Computed values

We ran DFT (PBEsol) on a (110)-oriented surface of Zr in #225 (14.2 Å film) and found that its E_surf is 1.83 J/m2. In experiments on Zr (α (hcp), P63/mmc), the mean surface energy is 1.9 J/m².

We ran HSE06 + spin-orbit coupling on wurtzite CdO in P63mc and found that its undoped a-axis Seebeck coefficient at 600 K is -717 uV/K, its undoped a-axis Seebeck coefficient at 900 K is -474 uV/K, its intrinsic Seebeck coefficient along the c axis at 600 K is -799 uV/K and its intrinsic Seebeck coefficient along the c axis at 900 K is -521 uV/K.

We ran r2SCAN meta-GGA on TiMoTaO6 in P-31c (+1.5% uniaxial strain along [11-20]) and found that its length of lattice vector c is 8.847 Å, its density is 6.860 g/cm³, its mean nearest-neighbor separation is 1.994 Å, its shortest Ta–neighbor distance in the first coordination shell is 1.988 Å, its longest Ta–X distance (X = first-shell neighbor) is 1.998 Å and its average strain perpendicular to the loading direction is -0.537 %.

When Cu2MgSiSe3S in #8 is calculated with r2SCAN meta-GGA, the shear modulus is 27.7 GPa, the E-modulus is 73.3 GPa, the Poisson's ratio ν is 0.32, the density is 4.43 g/cm³, the hydrostatic bulk modulus is 69.6 GPa and the AU is 0.78.

When P-3m1 PtS2(0001) covered by I4/mcm KN3(100) is calculated with r2SCAN+rVV10 with HSE06 band edges, the hole barrier from the film into the substrate is -0.50 eV and the electron barrier from the substrate into the film is 3.82 eV.

When the (112) surface of TiNi2Cu in I4/mmm (no spin) is calculated with r2SCAN meta-GGA, the E_surf is 2.22 J/m2.

When roquesite (CuInS2) (temperature: 300) is calculated with Boltzmann equation in r2SCAN, the directionally averaged lattice contribution to the thermal conductivity at 300 K (DFT, r2SCAN) is 9.1 W/m·K, the minimum over directions of the lattice thermal conductivity κl at 300 K from r2SCAN Boltzmann transport is 8.86 W/m·K, the κL,max/κL,min at 300 K (r2SCAN, BTE) is 1.08, the mean phonon Γ/ω (r2SCAN, 300 K) is 1.8 % and the Wigner coherence term as a fraction of the total lattice thermal conductivity at 300 K (r2SCAN, Boltzmann transport) is 1.49 %. Experiment gives it a thermal conductivity of 0.037 W/(cm K) (chalcopyrite).

When an atomically thin sheet of NbNi2Te2Se in #11 (1 layer) is calculated with rVV10, the cleavage energy Ecl is 0.46 J/m2.

When SrRhNpO6 in P-31c is calculated with HSE06 hybrid DFT, the calculated direct band gap is 1.86 eV, the calculated Eg (with SOC) is 1.62 eV and the calculated smallest direct gap including spin–orbit coupling (SOC) is 1.62 eV.

When CeIrAlH2 (cerium iridium aluminum hydride) in #194 is calculated with r2SCAN meta-GGA, the ΔHf is -0.74 eV atom⁻¹.

When AgPd(BF4)F2 in P1 is calculated with r2SCAN meta-GGA, the principal EFG component Vzz at the Ag site is 5.76 ×10²¹ V/m², the η of the EFG at Ag is 0.83, the principal EFG component Vzz at the B site is -0.54 ×10²¹ V/m², the η of the EFG at B is 0.96, the unsigned quadrupole coupling constant (QCC) of B is 0.533 MHz and the B NQR frequency ν_NQR (highest line) is 0.305 MHz.

We ran r2SCAN meta-GGA on intermetallic Y3Sc2Ag3 in #71 and found that its ρλ figure of merit along the worst transport axis is 23.9 ×10⁻¹⁶ Ω m².

When Zr5Si3O in P63/mcm is calculated with r2SCAN meta-GGA, the density is 6.11 g/cm³, the formation energy ΔEcp relative to the most competing phases is 7 meV/atom and the total DOS at the Fermi energy is 0.45 per eV per atom.

When Cu3Ga in Imm2 is calculated with r2SCAN meta-GGA, the ΔHf is -0.07 eV atom⁻¹.

We ran DFT (PBEsol) on intermetallic Nb6WZn in #139 and found that its wavenumber of the lowest-lying optical phonon at the Brillouin zone centre (negative if imaginary) is 90.29 1/cm, its basal-plane resistivity due to electron-phonon scattering at 300 K is 39.93 micro-ohm cm, its phonon-limited electrical resistivity ρc at 300 K is 58.11 micro-ohm cm, its λ is 1.103 and its electron mean free path at 300 K is 2.124 nm.

We ran r2SCAN meta-GGA on intermetallic Hf3ZrAg2 in #99 and found that its electron occupation of the 5d subshell per hafnium atom is 3.1, its occupied Hf 5d band centre relative to EF is -1.77 eV, its electron occupation of the 4d subshell per zirconium atom is 3.1, its occupied Zr 4d band centre relative to EF is -1.61 eV, its electron occupation of the 4d subshell per silver atom is 9.7 and its occupied Ag 4d band centre relative to EF is -5.49 eV.

We ran r2SCAN meta-GGA on a (100)-oriented surface of CdPd3O4 (cadmium palladium oxide) in #223 (a half-occupied layer of CdPd2 termination above PdO4) and found that its E_surf is 1.64 J/m2.

When 4H-ZnS is calculated with DD-RSH-CAM, the calculated Eg is 3.89 eV. As measured, it has a band gap of 3.85 eV (4H).

When ZnSiO3 in #62 is calculated with PBE0, the Eg (PBE0) is 6.63 eV.

We ran DFT (PBEsol) on Ti4InGaC2 (titanium indium gallium carbide) in #166 and found that its C33 is 265.9 GPa, its C44 is 83.62 GPa, its Poisson's ratio (Voigt–Reuss–Hill average) is 0.218, its polycrystalline longitudinal sound velocity is 6.799 km s⁻¹, its polycrystalline transverse sound velocity is 4.083 km s⁻¹ and its elastic Debye temperature θD is 557.9 K.

When La(Ba) in intermetallic Ba2ZnBi2 in #72 (in the growth that favours it most) is calculated with r2SCAN+rVV10 with HSE06 band edges, the midgap formation energy is 0.56 eV.

We ran HSE06 hybrid DFT on hexagonal Al4SiC4 and found that its HSE06 minimum same-k energy spacing from the lowest conduction band to the next near the conduction band minimum (up to 5 eV) is 0.09 eV.

When B8 AlP (-1.5% biaxial strain in the (11-20) plane) is calculated with PET-OMAD-S (machine-learned potential), the E_strain is 3.938 meV/atom and the direction-averaged in-plane stress σip (positive for tension) is -2.792 GPa.

When Ag2MnFe2(PO4)3 in C2/c is calculated with r2SCAN+U, the b-axis hole mass mh,b is 4.5 m0 and the m* of holes at 9° from the c-axis is 15 m0.

We ran r2SCAN + spin-orbit coupling on K3MgCl5 in I4/mcm and found that its r²SCAN bandgap including SOC is 5.19 eV.

We ran HSE06 hybrid DFT on N(O) in double perovskite Ba2InSbO6 and found that its (+/0) thermodynamic transition level above the valence band edge is 1.22 eV, its (+/0) thermodynamic transition level below the conduction band edge is 1.40 eV, its (0/-) thermodynamic transition level above the valence band edge is 2.27 eV and its (0/-) thermodynamic transition level below the conduction band edge is 0.35 eV.

We ran CAM-B3LYP on In(Ga) (site 1 of 2) in Ga3Al4As7 (gallium aluminum arsenide) in #119 (1 in 6) and found that its calculated largest eigenvalue gap in the neighborhood of the Fermi level is 4.320 eV and its calculated occupied-unoccupied gap is 4.320 eV.

We ran HSE06 hybrid DFT on the Be(B)–Be(B) complex in BN in #216 and found that its association energy (isolated defects minus complex) for Be(B)^{-} + Be(B)^{-} + h⁺ ⇌ (Be(B)-Be(B))^{-} is 0.56 eV and its association energy (isolated defects minus complex) for Be(B)^{-} + Be(B)^{-} ⇌ (Be(B)-Be(B))^{2-} is -0.80 eV.

When intermetallic MgPd4Cu in #12 is calculated with r2SCAN meta-GGA, the elastic constant C44 is 52.9 GPa, the elastic constant C55 is 72.7 GPa, the elastic constant C66 is 86.8 GPa, the elastic constant C15 is -35.6 GPa, the elastic constant C25 is 12.2 GPa and the elastic constant C35 is 23.2 GPa.

We ran r2SCAN meta-GGA on intermetallic Mg3Ag4Ga2 in #12 and found that its interband part of Im ε(ω) at a photon energy of 3 eV is 10 and its interband part of Im ε(ω) at a photon energy of 5 eV is 2.4.

When Pb4GeSn3 in #3 is calculated with DFT-LDA, the volume is 35.2 A^3/atom.

We ran r2SCAN meta-GGA on Ba2BiPdO6 (barium bismuth palladium oxide) in #12 and found that its volume is 16.2 A^3/atom.